DFT results

When L11 PdAg (R-3m, rhombohedral) is calculated with r²SCAN, the unit cell volume (hexagonal axes, 6 atoms) is 96.24 Å³.
We ran r²SCAN on BaOsIrB2 (Cccm, orthorhombic) and found that its unit cell volume (Z = 4) is 363.0 Å³ and its volume per atom is 18.15 Å³.
We ran HSEsol on ZnAu3 (Pm-3m) and found that its unit cell volume (Z = 1) is 64.83 Å³ and its volume per atom is 16.21 Å³.
When GeSc2SeTe3 (Imm2, orthorhombic) is calculated with r²SCAN, the unit cell volume (Z = 2) is 392.7 Å³.
When rock-salt ThGe is calculated with r²SCAN, the unit cell volume is 226.2 Å³, the number of atoms in the cell is 8 and the volume per atom is 28.27 Å³.
We ran vdW-DF3-opt1 on AsTe2 (C2/m, monoclinic) and found that its unit cell volume (12 atoms) is 336.8 Å³.
When InAl4NAs4 (R3m, rhombohedral) is calculated with GFN1-xTB (tight binding), the unit cell volume (hexagonal axes) is 617.8 Å³ and the number of formula units Z is 3.
When sanguite (KCuCl3) is calculated with r²SCAN, the unit cell volume (Z = 4) is 485.0 Å³.
We ran r²SCAN on NiZnGa (Amm2, orthorhombic) and found that its unit cell volume (12 atoms) is 177.0 Å³.
When Be (P63/mmc) is calculated with r²SCAN, the unit cell volume is 15.82 Å³ and the number of atoms in the cell is 2.
We ran r²SCAN on CuMn2(PO4)3 (P-1, triclinic) and found that its unit cell volume is 416.2 Å³ and its number of formula units Z is 2.
When Ta2AlC MAX phase (P6_3/mmc, hexagonal) is calculated with r²SCAN, the unit cell volume is 114.1 Å³ and the number of atoms in the cell is 8.
We ran r²SCAN on CaMg2SbN (P4/mmm, tetragonal) and found that its unit cell volume (Z = 1) is 92.80 Å³.
We ran r²SCAN on Ca3LaFe4C4 (I4mm, tetragonal) and found that its unit cell volume is 391.3 Å³ and its number of formula units Z is 2.
When CrNi6Sn (P4/mmm, tetragonal) is calculated with r²SCAN, the unit cell volume is 93.92 Å³ and the number of formula units Z is 1.
When La3Pt3Bi4 (I-43d, cubic) is calculated with PBE, the unit cell volume is 1083 Å³ and the number of atoms in the cell is 40.